First-principles data

Task: estimate the r2SCAN meta-GGA result for SrNi2Ga3 (Cmcm).
Answer: plasma energy 3.53 eV, root mean square (RMS) electron velocity on the Fermi surface 4.17 ×10⁵ m/s, product of electrical resistivity ρ and carrier mean free path λ 18.2 ×10⁻¹⁶ Ω m², lowest Drude plasma frequency 3.36 eV, largest principal value of ωp 3.66 eV and ρλ product along the best axis 16.9 ×10⁻¹⁶ Ω m²